Simulation summary

## NiY6Ge2 in No. 189
r2SCAN meta-GGA results
unit cell volume (Z = 1): 226.0 Å³

## NaN3 (sodium azide) in No. 166
SevenNet-l3i5 (machine-learned potential) results
unit cell volume (hexagonal axes): 182.2 Å³
number of formula units Z: 3

## Fe2PdAu in P4mm
r2SCAN meta-GGA results
unit cell volume (Z = 1): 57.20 Å³

## Ga2MgSe2Te2 in No. 5
DFT (PBEsol) results
unit cell volume: 395.6 Å³
number of formula units Z: 2
volume per atom: 28.26 Å³